DFT results

DFT-PBEsol gives TiZrN (P4/nmm) a unit cell volume of 81.38 Å³ and a number of formula units Z of 2.
PET-OMat-S (machine-learned potential) predicts that Pt₂FeTi (I4/mmm) has a unit cell volume of 115.9 Å³ and a number of atoms in the cell of 8.
DFT (r2SCAN) predicts that CuCaBN (P4/nmm) has a unit cell volume (Z = 2) of 97.52 Å³.
rev-vdW-DF2 gives Zr7SnMo16O64 (C2/m) a unit cell volume of 2737 Å³ and a number of atoms in the cell of 176.
DFT (r2SCAN) gives Lu2W3O12 (C2/c) a unit cell volume of 890.0 Å³ and a number of atoms in the cell of 68.
DFT (r2SCAN) predicts that Rb2KNpO4 (C2/m) has a unit cell volume (Z = 2) of 294.7 Å³.
DFT (r2SCAN) gives TiLi₃F₈ (Cmcm) a unit cell volume (Z = 4) of 540.5 Å³.
r2SCAN+rVV10 predicts that Y3InC (Pm-3m) has a unit cell volume of 118.0 Å³, a number of formula units Z of 1 and a volume per atom of 23.59 Å³.
DFT-PBEsol gives InPt₂Sb (Pmn2₁) a unit cell volume of 153.7 Å³ and a number of formula units Z of 2.
DFT-PBE predicts that hcp Hf (P6₃/mmc) has a unit cell volume of 44.89 Å³, a number of atoms in the cell of 2 and a volume per atom of 22.44 Å³.
r2SCAN+rVV10 predicts that H (Pa-3) has a unit cell volume of 95.04 Å³ and a number of atoms in the cell of 8.
DFT (r2SCAN) gives NbTa₂N₃S₃ (Pmmn) a unit cell volume of 324.2 Å³ and a number of formula units Z of 2.